CH$_{7}$F$_{5}$N$_{4}$Zr (space group Pnma) / r²SCAN+rVV10 / linear pressure coefficient of E$_{g}$: -59.4 meV/GPa / theoretical bandgap volume deformation potential α$_{V}$: 1.56 eV / theoretical volume deformation potential of the minimum direct band gap: 1.33 eV / bulk modulus −V(∂P/∂V): 26.3 GPa
MgCd$_{2}$O$_{3}$ (space group Cmc2$_{1}$) / r²SCAN / linear pressure coefficient of E$_{g}$: 17.7 meV/GPa / theoretical bandgap volume deformation potential α$_{V}$: -1.92 eV / theoretical volume deformation potential of the minimum direct band gap: -1.92 eV / bulk modulus −V(∂P/∂V): 109 GPa
BiMnWO6 (space group Cc) / r²SCAN+U / linear pressure coefficient of E$_{g}$: -38.1 meV/GPa / theoretical bandgap volume deformation potential α$_{V}$: 2.70 eV / theoretical volume deformation potential of the minimum direct band gap: 2.15 eV / fractional change in magnetic moment per fractional change in volume: 0.08 / bulk modulus −V(∂P/∂V): 70.8 GPa
C$_{9}$H$_{10}$NO$_{9}$Sm (space group P$\bar{1}$) / r²SCAN+rVV10 (remark: 4f levels left out) / linear pressure coefficient of E$_{g}$: -125 meV/GPa / theoretical bandgap volume deformation potential α$_{V}$: 1.85 eV / theoretical volume deformation potential of the minimum direct band gap: 1.94 eV / bulk modulus −V(∂P/∂V): 14.8 GPa
NiTaO$_{4}$ (space group P2/c) / r²SCAN+U / linear pressure coefficient of E$_{g}$: 18.7 meV/GPa / theoretical bandgap volume deformation potential α$_{V}$: -3.49 eV / theoretical volume deformation potential of the minimum direct band gap: -3.57 eV / fractional change in magnetic moment per fractional change in volume: 2.33 / bulk modulus −V(∂P/∂V): 187 GPa
C$_{6}$H$_{8}$MnO$_{4}$ (space group C2/c) / r²SCAN+rVV10 / linear pressure coefficient of E$_{g}$: -76.0 meV/GPa / theoretical bandgap volume deformation potential α$_{V}$: 2.01 eV / theoretical volume deformation potential of the minimum direct band gap: 2.40 eV / fractional change in magnetic moment per fractional change in volume: 0.03 / bulk modulus −V(∂P/∂V): 26.5 GPa
SiSeS (space group Cmmm) / r²SCAN+rVV10 / linear pressure coefficient of E$_{g}$: 7.2 meV/GPa / theoretical bandgap volume deformation potential α$_{V}$: -0.10 eV / theoretical volume deformation potential of the minimum direct band gap: -0.36 eV / bulk modulus −V(∂P/∂V): 14.0 GPa
KHC4O4Cl2 (space group P1) / r²SCAN / linear pressure coefficient of E$_{g}$: -31.3 meV/GPa / theoretical bandgap volume deformation potential α$_{V}$: 0.58 eV / theoretical volume deformation potential of the minimum direct band gap: 0.58 eV / bulk modulus −V(∂P/∂V): 18.7 GPa